Within r²SCAN, orthorhombic Ca$_{2}$Ag [Pnma] is found to have an optical dielectric constant (real part, 633 nm) of -9.5 and an ε$_{2}$ at 633 nm of 5.2.

Within PBEsol, the (110) face of tetragonal Ag$_{9}$Cu [P4/m] (t$_{film}$ = 18.0 Å) (remark: doubtful) is found to have an electronic DOS in a window of about ±0.2 eV centered on the Fermi energy of 0.281 states/eV per atom.

tetragonal Co$_{2}$RhPd [P4/mmm] was studied in r²SCAN, where its L* (CIELAB colour) equals 86, its color coordinate a* equals -1, its b* value equals 1 and its chroma in the CIE L*a*b* colour space equals 1.

Within r2SCAN+rVV10, the (110) surface of MgHgSn2As4 [I-4] is found to have a surface energy per unit area of 0.68 J/m2.